Simulation summary

Calculations on trigonal SrCa₂Se₃ (strontium calcium selenide) [P-3m1] with PBEsol yield a heat capacity at constant pressure (300 K) of 146.46 J/(mol K), a 298.15 K entropy of 221.76 J/(mol K), a n_avg (long-wavelength limit, mean over directions) of 2.390 and a refractive index difference n_e − n_o of 0.004.
Calculations on tetragonal ScInN₂ (scandium indium nitride) [I4₁/amd] with PBEsol yield a heat capacity at constant pressure (300 K) of 82.32 J/(mol K), a 298.15 K entropy of 82.12 J/(mol K) and a n_avg (long-wavelength limit, mean over directions) of 3.089.
Calculations on tetragonal BaSr₃S₄ (barium strontium sulfide) [P4/mmm] with PBEsol yield a heat capacity at constant pressure (300 K) of 193.52 J/(mol K), a 298.15 K entropy of 285.76 J/(mol K), a n_avg (long-wavelength limit, mean over directions) of 2.215 and a refractive index difference n_e − n_o of -0.001.
Calculations on cubic RuSn intermetallic [Pm-3m] with PBEsol yield a heat capacity at constant pressure (300 K) of 48.58 J/(mol K) and a 298.15 K entropy of 68.10 J/(mol K).
Calculations on α-Sn with PBEsol yield a heat capacity at constant pressure (300 K) of 24.24 J/(mol K) and a 298.15 K entropy of 44.13 J/(mol K). When it is measured, the heat capacity is 25.77 J/(mol K) (grey, 298.15 K) and the standard entropy is 44.1 J/(mol K) (grey, 298 K).
Calculations on tetragonal ZrRu₂Ge (zirconium ruthenium germanide) [P4/mmm] with r²SCAN (remark: doubtful: the result may have an error that comes from the set-up or the analysis) yield a heat capacity at constant pressure (300 K) of 94.92 J/(mol K) and a 298.15 K entropy of 123.68 J/(mol K).
With PBEsol, we obtain for monoclinic Ge₂TeSe [Pm] a heat capacity at constant pressure (300 K) of 98.52 J/(mol K) and a 298.15 K entropy of 171.92 J/(mol K).
With PBEsol, we obtain for trigonal CaAl₂C₂ (calcium aluminum carbide) [P-3m1] a heat capacity at constant pressure (300 K) of 91.50 J/(mol K), a 298.15 K entropy of 73.25 J/(mol K) and a n_avg (long-wavelength limit, mean over directions) of 3.018.
With PBEsol, we obtain for trigonal Ba₂CaTe₃ (barium calcium telluride) [P-3m1] a heat capacity at constant pressure (300 K) of 149.58 J/(mol K), a 298.15 K entropy of 282.66 J/(mol K) and a n_avg (long-wavelength limit, mean over directions) of 2.565.
With PBEsol, we obtain for rhombohedral Ca₂PBr [R-3m] a heat capacity at constant pressure (300 K) of 96.48 J/(mol K), a 298.15 K entropy of 138.76 J/(mol K) and a n_avg (long-wavelength limit, mean over directions) of 2.430.
With LDA, we obtain for cubic RuGe (ruthenium germanide) [Pm-3m] a heat capacity at constant pressure (300 K) of 47.52 J/(mol K) and a 298.15 K entropy of 60.00 J/(mol K).